Simulation summary

monazite-type CrO₄Sr by r²SCAN => mean energy of the longitudinal polar phonons 39 meV